Calculated properties

Within PBEsol, Ni<sub>3</sub>Pd<sub>4</sub>Zn in P4/mmm is found to have a crystal density of 10.75 g/cc and a density of states at the Fermi level of 1.48 per eV per atom.
Within r2SCAN, TaNb4 in C2/m is found to have a crystal density of 10.18 g/cc, an average nearest-neighbor distance of 2.842 Å, a unit cell dimension a of 13.67 Å, a lattice parameter b of 4.674 Å, a cell length c of 2.848 Å and a conventional-cell β of 98.03 deg.
Within r2SCAN, CaMnO<sub>3</sub> in Pnma is found to have a crystal density of 4.64 g/cc, an energy relative to competing phases of 5 meV per atom and a cohesive energy of 5.39 eV/atom.
Within r2SCAN+rVV10, Ca(OH)<sub>2</sub>-II is found to have a crystal density of 2.65 g/cc, an energy relative to competing phases of 11 meV per atom and a cohesive energy of 4.56 eV/atom. Experimentally, Ca(OH)2 (P-3m1) has a cohesive energy of 4.3487 eV per atom (298 K, enthalpy of atomisation at 298.15 K). Experimentally, Ca(OH)2 (phase not stated) has a density of 2.24 g/cm³ (hexagonal).